Simulation summary

tetragonal GeO2, Ga replacing Ge adjacent to Al replacing Ge (Ga_Ge–Al_Ge) by DFT-HSE06 => transition level above valence band (0/-1) 0.24 eV, transition level below conduction band (0/-1) 3.50 eV, transition level above valence band (-1/-2) 0.84 eV, transition level below conduction band (-1/-2) 2.89 eV
θ-Al2O3, F replacing O (F_O) by PBE0 => transition level above valence band (+1/-1) 6.48 eV
CeNi2Sb2 (space group P4/nmm, #129) by DFT-r2SCAN => sizes of spin moments (with spin-orbit coupling, Ce) 0.98 μB
B3TaW (space group Cmcm, #63) by DFT-r2SCAN (remark: metallic, and in good metals electrons carry most of the heat) => bulk over shear modulus 1.53, longitudinal sound speed 6.76 km/s, transverse sound speed 4.00 km/s, mean sound speed 4.43 km/s, Debye temperature 620 K, minimum lattice thermal conductivity 1.8 W/(m K)